Simulation summary

IrRu$_5$ (P-6m2)
functional: DFT-PBEsol
resistivity ρ at 300 K: 7.1 μΩ-cm

L12 LaTl3 (Pm-3m)
functional: DFT-r2SCAN
resistivity ρ at 300 K: 22.6 μΩ-cm

Na3BaSrN (R3m)
functional: DFT-r2SCAN
resistivity ρ at 300 K: 10.3 μΩ-cm

AgAl3 (I4/mmm)
functional: DFT-PBEsol
resistivity ρ at 300 K: 6.4 μΩ-cm

C15 HfZn$_2$ (Fd-3m)
functional: DFT-r2SCAN
resistivity ρ at 300 K: 55.3 μΩ-cm

Pt$_2$In$_3$ (P-3m1)
functional: DFT-PBEsol
resistivity ρ at 300 K: 9.8 μΩ-cm

Sr$_4$InGe$_3$ (Pmm2)
functional: DFT-r2SCAN
resistivity ρ at 300 K: 45.9 μΩ-cm

Ag (Fm-3m), +3% shear strain between [110] and [001]
functional: DFT-r2SCAN
resistivity ρ at 300 K: 1.8 μΩ-cm
expt.: unstrained Ag (Fm-3m): resistivity = 1.59 μΩ cm (DC)

Nb3B4 (Immm)
functional: DFT-r2SCAN
resistivity ρ at 300 K: 9.9 μΩ-cm
expt.: resistivity = 34 μΩ cm (298 K)

NaCl-type LaS, +3% biaxial strain parallel to (001), zero out-of-plane strain
functional: DFT-PBEsol
resistivity ρ at 300 K: 17.6 μΩ-cm
expt.: unstrained LaS (NaCl type, Fm-3m): resistivity = 30 μΩ cm

LaCu$_2$Si$_2$ (I4/mmm)
functional: DFT-PBEsol
resistivity ρ at 300 K: 11.9 μΩ-cm

WCo2Al (P4/mmm)
functional: DFT-PBEsol
resistivity ρ at 300 K: 9.3 μΩ-cm